Q: What does r2SCAN+rVV10 give for tin monosulfide (SnS) (P6₃mc)?
A: The strain ε of the layer when freed from the bulk is -2.7 %, the bulk interlayer spacing is 4.35 angstrom and the closest atomic contact between neighboring layers is 3.63 angstrom.

Q: What does r2SCAN+rVV10 give for SnNaP (P6₃mc)?
A: The strain ε of the layer when freed from the bulk is 2.6 %, the bulk interlayer spacing is 5.76 angstrom and the closest atomic contact between neighboring layers is 3.40 angstrom.